{"formula": "triclinic Sr3Ca5Mn5Ti3O24", "sg": "P1, #1", "xc": "r2SCAN+U", "distance to the convex hull [meV atom⁻¹]": 26, "density [g/cm^3]": 4.81}
{"formula": "cubic (NH4)2PdCl6", "sg": "Fm-3m, #225", "xc": "r2SCAN+rVV10", "distance to the convex hull [meV atom⁻¹]": 5, "atomisation energy per atom [eV/atom]": 3.11, "density [g/cm^3]": 2.59, "experimental value": "density = 2.418 g/cm³ (I1_1 cubic)"}